First-principles data

Q: What does PBE give for orthorhombic ZrVAl (#38)?
A: The total magnetic moment per formula unit is 0.00 μB.